Simulation summary

When Mg2ZrTiO6 [C2/m] is calculated with SevenNet-l3i5 (machine-learned potential), the conventional cell volume is 226.0 Å³, the number of atoms in the cell is 20 and the volume per atom is 11.30 Å³.
We ran DFT-PBEsol on Rb2PdS2 [Immm] and found that its conventional cell volume is 256.0 Å³, its number of atoms in the cell is 10 and its volume per atom is 25.60 Å³.
When Pd [R-3m] is calculated with DFT-r2SCAN, the conventional cell volume (hexagonal axes) is 134.6 Å³, the number of atoms in the cell is 9 and the volume per atom is 14.96 Å³.
When HfNbSe4 [P2/m] is calculated with HSE06+D3(BJ), the conventional cell volume (Z = 1) is 129.3 Å³.
We ran MACE-MPA-0+D3(BJ) (machine-learned potential) on KSbS2 [R-3m] and found that its conventional cell volume (hexagonal axes) is 309.8 Å³ and its number of formula units Z is 3.
When Rh2ZnGe [P4/mmm] is calculated with PET-MAD-S 1.6 (machine-learned potential), the conventional cell volume (Z = 1) is 54.25 Å³.
We ran HISS+SOC on Zn2SeTe [P3m1] and found that its conventional cell volume is 306.9 Å³ and its number of formula units Z is 3.
We ran r²SCAN+rVV10 on CoVO3 [R-3] and found that its conventional cell volume (hexagonal axes, Z = 6) is 291.4 Å³ and its volume per atom is 9.713 Å³.